## Ag2TiTeO6 [R3], electrons in the conduction band
r²SCAN + spin-orbit coupling results
highest power factor normalised by the relaxation time at 300 K: 4.1 ×10¹⁰ W/(m K² s)
highest power factor normalised by the relaxation time at 600 K: 12 ×10¹⁰ W/(m K² s)
highest power factor normalised by the relaxation time at 900 K: 21 ×10¹⁰ W/(m K² s)

## Mg2Si2As3P [C2], electrons in the conduction band
HSE06 + spin-orbit coupling results
peak thermoelectric power factor per relaxation time at 300 K for a thermopower magnitude of 100 μV/K or more: 2.4 ×10¹⁰ W/(m K² s)
peak thermoelectric power factor per relaxation time at 600 K for a thermopower magnitude of 100 μV/K or more: 14 ×10¹⁰ W/(m K² s)
peak thermoelectric power factor per relaxation time at 900 K for a thermopower magnitude of 100 μV/K or more: 39 ×10¹⁰ W/(m K² s)

## NaY(PO4)F [C2/m], electrons in the conduction band
HSE06 + spin-orbit coupling results
highest power factor normalised by the relaxation time at 300 K: 2.9 ×10¹⁰ W/(m K² s)
highest power factor normalised by the relaxation time at 600 K: 9.1 ×10¹⁰ W/(m K² s)
highest power factor normalised by the relaxation time at 900 K: 16 ×10¹⁰ W/(m K² s)

## Cu2ZnSnS4 [I-42m], electrons in the conduction band
r²SCAN + spin-orbit coupling results
remark: The undoped crystal's own electrons and holes change the coefficient by 10 μV/K or more up to 10¹⁸ per cm³ at 600 K and up to 10¹⁹ at 900 K, and the second set's often at heavier doping and lower temperature too. Those values hang on the gap, and on giving electrons and holes the same relaxation time. r2SCAN usually makes a gap too narrow. HSE06 gives these bands a gap of 1.16 eV
highest power factor normalised by the relaxation time at 300 K: 3.9 ×10¹⁰ W/(m K² s)
highest power factor normalised by the relaxation time at 600 K: 13 ×10¹⁰ W/(m K² s)
highest power factor normalised by the relaxation time at 900 K: 23 ×10¹⁰ W/(m K² s)

## CsPrS2 [R-3m], electrons
r²SCAN + spin-orbit coupling results
highest power factor normalised by the relaxation time at 300 K: 11 ×10¹⁰ W/(m K² s)
highest power factor normalised by the relaxation time at 600 K: 31 ×10¹⁰ W/(m K² s)
highest power factor normalised by the relaxation time at 900 K: 55 ×10¹⁰ W/(m K² s)

## alpha-PbAlO(BO3), p-type carriers
r²SCAN + spin-orbit coupling results
highest power factor normalised by the relaxation time at 300 K: 5.2 ×10¹⁰ W/(m K² s)
highest power factor normalised by the relaxation time at 600 K: 14 ×10¹⁰ W/(m K² s)
highest power factor normalised by the relaxation time at 900 K: 22 ×10¹⁰ W/(m K² s)

## Sr2Mg2As3 [C2/m], p-type carriers
HSE06 + spin-orbit coupling results
highest power factor normalised by the relaxation time at 300 K: 7.0 ×10¹⁰ W/(m K² s)
highest power factor normalised by the relaxation time at 600 K: 14 ×10¹⁰ W/(m K² s)
highest power factor normalised by the relaxation time at 900 K: 19 ×10¹⁰ W/(m K² s)

## SnGe3Te4 [Pmn21], holes
HSE06 + spin-orbit coupling results
highest power factor normalised by the relaxation time at 300 K: 21 ×10¹⁰ W/(m K² s)
highest power factor normalised by the relaxation time at 600 K: 60 ×10¹⁰ W/(m K² s)
highest power factor normalised by the relaxation time at 900 K: 92 ×10¹⁰ W/(m K² s)

## ZnAlAsSe [R3m], electrons
r²SCAN + spin-orbit coupling results
highest power factor normalised by the relaxation time at 300 K: 5.6 ×10¹⁰ W/(m K² s)
highest power factor normalised by the relaxation time at 600 K: 19 ×10¹⁰ W/(m K² s)
highest power factor normalised by the relaxation time at 900 K: 42 ×10¹⁰ W/(m K² s)

## Ca4AsNSe [I4mm], p-type carriers
HSE06 + spin-orbit coupling results
highest power factor normalised by the relaxation time at 300 K: 4.9 ×10¹⁰ W/(m K² s)
highest power factor normalised by the relaxation time at 600 K: 15 ×10¹⁰ W/(m K² s)
highest power factor normalised by the relaxation time at 900 K: 29 ×10¹⁰ W/(m K² s)

## Mg3ZnO4 [R-3m], p-type carriers
r²SCAN + spin-orbit coupling results
highest power factor normalised by the relaxation time at 300 K: 13 ×10¹⁰ W/(m K² s)
highest power factor normalised by the relaxation time at 600 K: 30 ×10¹⁰ W/(m K² s)
highest power factor normalised by the relaxation time at 900 K: 45 ×10¹⁰ W/(m K² s)

## Mg2SnSiAs4 [I-4], electrons in the conduction band
HSE06 + spin-orbit coupling results
highest power factor normalised by the relaxation time at 300 K: 12 ×10¹⁰ W/(m K² s)
highest power factor normalised by the relaxation time at 600 K: 42 ×10¹⁰ W/(m K² s)
highest power factor normalised by the relaxation time at 900 K: 74 ×10¹⁰ W/(m K² s)

## TlAlF4 [C2/c], p-type carriers
r²SCAN + spin-orbit coupling results
highest power factor normalised by the relaxation time at 300 K: 23 ×10¹⁰ W/(m K² s)
highest power factor normalised by the relaxation time at 600 K: 30 ×10¹⁰ W/(m K² s)
highest power factor normalised by the relaxation time at 900 K: 32 ×10¹⁰ W/(m K² s)

## BaScF5 [C2/c], p-type carriers
r²SCAN + spin-orbit coupling results
remark: The holes are so heavy that they may hop rather than move in bands, which the calculation assumes
highest power factor normalised by the relaxation time at 300 K: 7.2 ×10¹⁰ W/(m K² s)
highest power factor normalised by the relaxation time at 600 K: 7.9 ×10¹⁰ W/(m K² s)
highest power factor normalised by the relaxation time at 900 K: 8.6 ×10¹⁰ W/(m K² s)

## α-As2Te3, p-type carriers
r²SCAN + spin-orbit coupling results
remark: The undoped crystal's own electrons and holes change the coefficient by 10 μV/K or more up to 10¹⁹ per cm³ at 600 K and up to 10²⁰ at 900 K, and the second set's often at heavier doping and lower temperature too. Those values, of which some even have their sign reversed, hang on the gap, and on giving electrons and holes the same relaxation time. r2SCAN usually makes a gap too narrow. HSE06 gives these bands a gap of 0.58 eV
highest power factor normalised by the relaxation time at 300 K: 13 ×10¹⁰ W/(m K² s)
highest power factor normalised by the relaxation time at 600 K: 31 ×10¹⁰ W/(m K² s)
highest power factor normalised by the relaxation time at 900 K: 46 ×10¹⁰ W/(m K² s)

## DyRh3C [Pm-3m], p-type carriers
r²SCAN + spin-orbit coupling results
remark: The undoped crystal's own electrons and holes change the coefficient by 10 μV/K or more up to 10²⁰ per cm³ at 300 K, up to 10²⁰ at 600 K and up to 10²¹ at 900 K, and the second set's often at heavier doping and lower temperature too. Those values, of which some even have their sign reversed, hang on the overlap, and on giving electrons and holes the same relaxation time. r2SCAN can close a real gap. In the DFT code and without spin-orbit coupling, HSE06 gives these bands no gap
highest power factor normalised by the relaxation time at 300 K: 2.3 ×10¹⁰ W/(m K² s)
highest power factor normalised by the relaxation time at 600 K: 5.2 ×10¹⁰ W/(m K² s)
highest power factor normalised by the relaxation time at 900 K: 7.6 ×10¹⁰ W/(m K² s)